Crystal & Symmetry & Functional & Remark & Result \\
\hline
Cs3Rb3CoO4 & P63mc & PBE+U & - & cell volume V 555.1 Å³; number of formula units Z 2; volume per atom 25.23 Å³ \\
Mg$_2$PH & R$\bar{3}$m & GGA-PBEsol & - & cell volume V (hexagonal axes) 172.2 Å³; number of formula units Z 3 \\
Ga$_3$PN$_2$ & Cmc2$_1$ & PET-OMat-S (machine-learned potential) & - & cell volume V (24 atoms) 343.3 Å³ \\
SnGaIn2HgP5 & P2_1 & r2SCAN+rVV10 & - & cell volume V 965.6 Å³; number of formula units Z 4; volume per atom 24.14 Å³ \\
rubidium potassium oxide (RbKO) & F$\bar{4}$3m & PET-OMat-S (machine-learned potential) & - & cell volume V (Z = 4) 298.9 Å³ \\
Cu$_2$ZnSnS$_2$Se$_2$ & Fmm2 & GGA-PBEsol & - & cell volume V (Z = 4) 670.7 Å³; volume per atom 20.96 Å³ \\
Nb$_3$Ir intermetallic & Pm$\bar{3}$n & HSE & - & cell volume V (Z = 2) 134.4 Å³ \\
Sc3RhAl3Sn2 & P-62m & LDA & - & cell volume V (Z = 1) 168.0 Å³ \\
FeNbO4 & I-4m2 & GGA-PBE & not the ground state & cell volume V (Z = 2) 152.5 Å³; volume per atom 12.71 Å³ \\
Ag$_2$MgGeTe$_4$ & I$\bar{4}$2m & r2SCAN+rVV10 & - & cell volume V 503.7 Å³; number of formula units Z 2 \\
cobalt platinum silicide (CoPtSi$_4$) & R$\bar{3}$m & PET-OMat-S (machine-learned potential) & - & cell volume V (hexagonal axes, 18 atoms) 260.3 Å³ \\
zirconium ruthenium silicide (ZrRu$_5$Si$_4$) & P4/mmm & LDA & - & cell volume V 129.8 Å³; number of atoms in the cell 10; volume per atom 12.98 Å³ \\